Crystal	Space group	Functional	Remark	Result
monoclinic La$_{6}$N$_{4}$SeS	C2/m	DFT-PBEsol	-	unit-cell volume 490.1 Å³; number of formula units Z 2
orthorhombic CoGa$_{2}$	Cmcm	DFT-r2SCAN	-	unit-cell volume (36 atoms) 484.0 Å³; volume per atom 13.44 Å³
monoclinic Cd$_{2}$Sn$_{2}$As$_{2}$BiSb	C2	DFT-r2SCAN	-	unit-cell volume 515.1 Å³; number of atoms in the cell 16
cubic CaMgLa$_{2}$	Fm-3m	DFT-PBEsol	-	unit-cell volume 528.0 Å³; number of atoms in the cell 16
tetragonal HfAu	P4/nmm	MACE-MPA-0 (machine-learned potential)	-	unit-cell volume 76.83 Å³; number of atoms in the cell 4
Pt2ZrS6	P-31m	r²SCAN+rVV10	-	unit-cell volume 190.2 Å³; number of atoms in the cell 9; volume per atom 21.13 Å³
tetragonal MnAu$_{4}$	I4/m	DFT (LDA)	doubtful: it relaxed to a cell whose proportions differ from the given one's by over 8%	unit-cell volume 160.9 Å³; number of atoms in the cell 10; volume per atom 16.09 Å³
rhombohedral TaMo$_{6}$	R-3m	optB88-vdW	-	unit-cell volume (hexagonal axes, Z = 3) 337.4 Å³